DFT results

CuMoO2 (R-3m) by r²SCAN -> cell volume V (hexagonal axes, Z = 3) 128.6 Å³
rock-salt indium(III) phosphide (Fm-3m) by GFN1-xTB (tight binding) -> conventional cell volume 160.6 Å³, number of formula units Z 4
H2InI2Br3 (P1) by rVV10 -> conventional cell volume 246.4 Å³, number of atoms in the cell 8
NbGeSb (P4/nmm) by r2SCAN+rVV10 -> unit cell volume 113.6 Å³, number of formula units Z 2, volume per atom 18.94 Å³